crystal; symmetry; theory; result
magnesium hafnate (MgHfO₃); R-3, no. 148; PBE0; "unit cell volume (hexagonal axes) 344.7 Å³; number of formula units Z 6; volume per atom 11.49 Å³"
intermetallic Zr₃RhNi₂Ga₃; P-62m, no. 189; MACE-MPA-0 (machine-learned potential); unit cell volume (9 atoms) 146.8 Å³
intermetallic VRe₂Mn; Fm-3m, no. 225; r²SCAN; "unit cell volume (Z = 4) 219.4 Å³; volume per atom 13.71 Å³"
LaPt4Hg; F-43m; LDA; "unit cell volume 433.0 Å³; number of formula units Z 4"